Simulation summary

Task: estimate the r²SCAN result for rhombohedral intermetallic Ti2Cr3Co [#166].
Answer: net magnetic moment 1.84 μB per formula unit

Q: What does DFT-LDA give for tetragonal intermetallic Co9Pt2Pd [#123] (remark: another spin order may be lower)?
A: The net magnetic moment is 15.86 μB per formula unit.

Task: estimate the r2SCAN+U result for LiFeTiO4 [P212121] (remark: the magnetic order is undecided).
Answer: net magnetic moment 0.00 μB per formula unit

Task: estimate the r²SCAN result for cubic aluminum zirconium sulfide AlZr2S4 [#227].
Answer: net magnetic moment 0.00 μB per formula unit

Task: estimate the HSE result for tetragonal Cs2RuCl5Br [#107] (remark: another spin order may be lower).
Answer: net magnetic moment 2.00 μB per formula unit

Task: estimate the DFT-LDA result for tetragonal nickel iridium oxide NiIr2O6 [#136].
Answer: net magnetic moment 0.00 μB per formula unit

Q: What does r²SCAN give for Y3Co7Al2 [R-3m]?
A: The net magnetic moment is 0.00 μB per formula unit.

Q: What does r2SCAN+rVV10 give for Mg5TeSe4 [I-4m2]?
A: The net magnetic moment is 0.00 μB per formula unit.

Q: What does r²SCAN give for orthorhombic calcium aluminum germanide Ca2AlGe2 [#72]?
A: The net magnetic moment is 0.00 μB per formula unit.

Task: estimate the r²SCAN result for rhombohedral Rb3ScTeO6 [#167].
Answer: net magnetic moment 0.00 μB per formula unit

Task: estimate the HSEsol result for CaMg3CdTe5 [P1].
Answer: net magnetic moment 0.00 μB per formula unit

Q: What does r2SCAN+rVV10 give for trigonal intermetallic La6TcCo [#162]?
A: The net magnetic moment is 0.00 μB per formula unit.